Simulation summary

Ba3SrMg2Si4O14 (Cm, #8) was studied in r2SCAN meta-GGA, where its cell volume equals 713.5 Å³ and its number of formula units Z equals 2.
Within r2SCAN meta-GGA, CuAsTeSe (P21/m, #11) is found to have a cell volume (Z = 2) of 194.0 Å³.
Within r2SCAN meta-GGA, NiAs-type rhodium monotelluride is found to have a cell volume (Z = 2) of 79.92 Å³ and a volume per atom of 19.98 Å³.
Within DFT (PBEsol), Sc6RuTe2 (P-62m, #189) is found to have a cell volume of 192.1 Å³ and a number of atoms in the cell of 9.
Within DFT-LDA, Li2MgSn (F-43m) is found to have a cell volume (Z = 4) of 292.0 Å³.
Cd4Hg2STe5 (P3m1, #156) was studied in AM05, where its cell volume equals 398.5 Å³ and its number of formula units Z equals 1.
Within HSE06+D3, GaAl2Te3 (C2/m, #12) is found to have a cell volume of 702.2 Å³ and a number of atoms in the cell of 24.
Within r2SCAN meta-GGA, AlNbO3 (C2/m, #12) is found to have a cell volume (20 atoms) of 221.6 Å³.
Cu(NH3)5F2·NH3 (P21, #4) was studied in r²SCAN+rVV10, where its cell volume (Z = 2) equals 394.7 Å³.
Within r2SCAN meta-GGA, VWCrN3 (P3m1) (remark: doubtful: the cells may be in different spin or electronic states, so their differences needn't come from the stated change) is found to have a cell volume of 54.20 Å³, a number of atoms in the cell of 6 and a volume per atom of 9.034 Å³.
Within r2SCAN meta-GGA, Nb7Ge3 (P63/mmc, #194) is found to have a cell volume of 352.6 Å³, a number of atoms in the cell of 20 and a volume per atom of 17.63 Å³.
Within DFT (PBEsol), LiSmSe2 (R-3m) is found to have a cell volume (hexagonal axes, 12 atoms) of 277.6 Å³.
CaCuP (P63/mmc, #194) was studied in HSE06 hybrid DFT, where its cell volume (Z = 4) equals 224.3 Å³.
CrTaF6 (Fm-3m, #225) was studied in PET-OMat-S (machine-learned potential), where its cell volume equals 559.8 Å³ and its number of atoms in the cell equals 32.
TaAu (P4/mmm) was studied in PET-OMat-S (machine-learned potential), where its cell volume equals 35.15 Å³ and its number of atoms in the cell equals 2.
B2 AuZn was studied in r2SCAN meta-GGA, where its cell volume (2 atoms) equals 31.20 Å³.
Ta2RhPt (Cmmm) was studied in DFT (PBEsol), where its cell volume equals 125.4 Å³ and its number of formula units Z equals 2.
Within TPSS, VW3Ge4Si4 (Imm2, #44) is found to have a cell volume (24 atoms) of 337.2 Å³.
Pb2HgWO6 (C2, #5) was studied in r2SCAN meta-GGA, where its cell volume (Z = 2) equals 324.4 Å³.
TaSi5C6 (P3m1, #156) was studied in GFN1-xTB (tight binding), where its cell volume (Z = 1) equals 140.5 Å³.
Within r2SCAN meta-GGA, SrCaAuZn (Amm2, #38) is found to have a cell volume of 224.2 Å³ and a number of formula units Z of 2.
RaBaPb (Pnma, #62) was studied in HSE06 hybrid DFT, where its cell volume equals 572.3 Å³ and its number of formula units Z equals 4.
Within r2SCAN meta-GGA, CdSnSe2 (P-4m2) is found to have a cell volume (Z = 1) of 133.4 Å³.
La8SbPTe6 (C2/m, #12) was studied in PET-MAD-S 1.6 (machine-learned potential), where its cell volume (32 atoms) equals 1064 Å³.
Within r2SCAN meta-GGA, MgRh2AgB (P4/mmm, #123) is found to have a cell volume of 71.19 Å³ and a number of formula units Z of 1.
Mg3LaSc2 (P4/mmm) was studied in r2SCAN meta-GGA, where its cell volume (6 atoms) equals 154.9 Å³.
Within r2SCAN meta-GGA, Sc6RuSe2 (P-62m, #189) is found to have a cell volume (9 atoms) of 180.9 Å³ and a volume per atom of 20.10 Å³.
Within HSE06+D3, C19H14F6N2 (P-1, #2) is found to have a cell volume (Z = 2) of 834.8 Å³ and a volume per atom of 10.18 Å³.
ZrCoSi4 (Amm2, #38) was studied in PET-OMat-S (machine-learned potential), where its cell volume equals 171.4 Å³ and its number of formula units Z equals 2.
Within PET-OMAD-S (machine-learned potential), Cd2SeS (R3m, #160) is found to have a cell volume (hexagonal axes) of 316.6 Å³ and a number of formula units Z of 3.
Within DFT (PBE), LaTaP2F2 (R-3m, #166) is found to have a cell volume (hexagonal axes) of 346.8 Å³ and a number of atoms in the cell of 18.
GaAl5N6 (P3m1, #156) was studied in DFT (PBEsol), where its cell volume (12 atoms) equals 127.6 Å³.